Simulation summary

[DFT-PBEsol] La2NiPtGa4Al8 (I4/mmm) (remark: without LO-TO splitting): top zone-centre optical mode = 369 cm⁻¹
[r²SCAN shifted to the HSE06 gap] indium(III) sulfide (C2/m, no. 12): index of refraction at 589 nm for light polarized perpendicular to the ab-plane = 2.71, RI at 589 nm (along b) = 2.75, a-axis refractive index at 589 nm = 2.84; vs experimental value: In2S3 (γ, P-3m1): refractive index 2.84 (300 K, Sb-doped)